Simulation summary

FeNi (space group Pm-3m) by DFT-PBE → unit-cell volume 23.18 Å³, number of atoms in the cell 2
Tm2Fe15Ga2C3 (space group R-3m) by DFT-PBE → unit cell volume (hexagonal axes, 66 atoms) 807.2 Å³
BaLiSb (space group Amm2, no. 38) by HSEsol → unit cell volume 549.4 Å³, number of formula units Z 6
WC-type SeZr by DFT-PBEsol → conventional cell volume 38.84 Å³, number of atoms in the cell 2